Computed values

formula  symmetry  case  functional  magnetic moment per atom [μ_B/atom]
Mn2NiO8  P-3, trigonal  up-up-down spin configuration  HSE06  0.1
Fe2Mo3O8  Cmc2_1, orthorhombic  -  r²SCAN+U  0.0